First-principles data

When MgNiGa (Imma) is calculated with r²SCAN (remark: metallic, and in good metals electrons carry most of the heat), the ratio of bulk modulus to shear modulus is 1.62, the compressional wave velocity is 5.87 km s⁻¹, the transverse elastic wave velocity vt is 3.42 km s⁻¹, the average acoustic velocity is 3.79 km s⁻¹, the T_Debye is 464 K and the minimal lattice thermal conductivity (k_min) is 1.2 W m-1 K-1.
When Au₆AgGe (P4/mmm) is calculated with r²SCAN (remark: metallic, and in good metals electrons carry most of the heat), the ratio of bulk modulus to shear modulus is 18.0, the compressional wave velocity is 2.96 km s⁻¹, the transverse elastic wave velocity vt is 0.67 km s⁻¹, the average acoustic velocity is 0.77 km s⁻¹, the T_Debye is 88 K and the minimal lattice thermal conductivity (k_min) is 0.35 W m-1 K-1.
We ran r²SCAN on ScBeLa₃S₇ (P6₃) and found that its ratio of bulk modulus to shear modulus is 1.76, its compressional wave velocity is 4.91 km s⁻¹, its transverse elastic wave velocity vt is 2.79 km s⁻¹, its average acoustic velocity is 3.10 km s⁻¹, its T_Debye is 324 K and its minimal lattice thermal conductivity (k_min) is 0.72 W m-1 K-1.
When C9H9NO3S (P-1) is calculated with r2SCAN+rVV10, the ratio of bulk modulus to shear modulus is 2.31, the compressional wave velocity is 3.66 km s⁻¹, the transverse elastic wave velocity vt is 1.92 km s⁻¹, the average acoustic velocity is 2.15 km s⁻¹, the T_Debye is 303 K and the minimal lattice thermal conductivity (k_min) is 0.94 W m-1 K-1.
When CuCoSc₂ (P4/mmm) is calculated with r²SCAN (remark: metallic, and in good metals electrons carry most of the heat), the ratio of bulk modulus to shear modulus is 1.87, the compressional wave velocity is 5.54 km s⁻¹, the transverse elastic wave velocity vt is 3.10 km s⁻¹, the average acoustic velocity is 3.45 km s⁻¹, the T_Debye is 405 K and the minimal lattice thermal conductivity (k_min) is 1.0 W m-1 K-1.
We ran r2SCAN+rVV10 on NpSe₂Cl₂ (C2/m) and found that its ratio of bulk modulus to shear modulus is 1.96, its compressional wave velocity is 2.46 km s⁻¹, its transverse elastic wave velocity vt is 1.36 km s⁻¹, its average acoustic velocity is 1.51 km s⁻¹, its T_Debye is 149 K and its minimal lattice thermal conductivity (k_min) is 0.31 W m-1 K-1.
When Zn₆IrNiBa₂ (R-3m) is calculated with r²SCAN (remark: metallic, and in good metals electrons carry most of the heat), the ratio of bulk modulus to shear modulus is 2.32, the compressional wave velocity is 3.73 km s⁻¹, the transverse elastic wave velocity vt is 1.95 km s⁻¹, the average acoustic velocity is 2.18 km s⁻¹, the T_Debye is 234 K and the minimal lattice thermal conductivity (k_min) is 0.55 W m-1 K-1.
When AlCdAsSe (R3m) is calculated with r2SCAN+rVV10, the ratio of bulk modulus to shear modulus is 2.33, the compressional wave velocity is 4.58 km s⁻¹, the transverse elastic wave velocity vt is 2.39 km s⁻¹, the average acoustic velocity is 2.68 km s⁻¹, the T_Debye is 272 K and the minimal lattice thermal conductivity (k_min) is 0.61 W m-1 K-1.
When Nb₂NiSr₃O₉ (P-3m1) is calculated with r2SCAN+U, the ratio of bulk modulus to shear modulus is 1.85, the compressional wave velocity is 6.96 km s⁻¹, the transverse elastic wave velocity vt is 3.90 km s⁻¹, the average acoustic velocity is 4.34 km s⁻¹, the T_Debye is 553 K and the minimal lattice thermal conductivity (k_min) is 1.5 W m-1 K-1.
We ran r²SCAN on ZrRhCuIn (F-43m) (remark: metallic, and in good metals electrons carry most of the heat) and found that its ratio of bulk modulus to shear modulus is 3.40, its compressional wave velocity is 4.82 km s⁻¹, its transverse elastic wave velocity vt is 2.21 km s⁻¹, its average acoustic velocity is 2.49 km s⁻¹, its T_Debye is 290 K and its minimal lattice thermal conductivity (k_min) is 0.78 W m-1 K-1.
We ran r2SCAN+U on Ni₂Sr₃O₆ (I4/mmm) (remark: metallic, and in good metals electrons carry most of the heat) and found that its ratio of bulk modulus to shear modulus is 1.85, its compressional wave velocity is 6.01 km s⁻¹, its transverse elastic wave velocity vt is 3.37 km s⁻¹, its average acoustic velocity is 3.75 km s⁻¹, its T_Debye is 472 K and its minimal lattice thermal conductivity (k_min) is 1.3 W m-1 K-1.
We ran r²SCAN on AlMg₁₄La (Amm2) (remark: metallic, and in good metals electrons carry most of the heat) and found that its ratio of bulk modulus to shear modulus is 3.99, its compressional wave velocity is 4.83 km s⁻¹, its transverse elastic wave velocity vt is 2.09 km s⁻¹, its average acoustic velocity is 2.37 km s⁻¹, its T_Debye is 246 K and its minimal lattice thermal conductivity (k_min) is 0.61 W m-1 K-1.